DFT results

Pu3F8 (space group No. 221) / HSE06 / theoretical spin-resolved band gap (one channel): 8.75 eV
NbZn2Ga (space group No. 123) / r2SCAN / C11: 255 GPa / C12: 91.2 GPa / C13: 81.8 GPa / C33: 243 GPa / C44: 94.8 GPa / C66: 92.1 GPa
full-Heusler Ru2TiGe (110), terminated by Ru2TiGe over Ru2TiGe / r2SCAN / outward relaxation of surface Ti atoms relative to the slab center: -0.02 Å / outward relaxation of surface Ge atoms relative to the slab center: 0.10 Å / outward relaxation of surface Ru atoms relative to the slab center: -0.11 Å
Sr3V2O8 (01-12) with a CaF2 (110) overlayer / r2SCAN+rVV10 with HSE06 band edges / VBM of CaF2 relative to Sr3V2O8: -2.46 eV / CBM of CaF2 relative to Sr3V2O8: 1.80 eV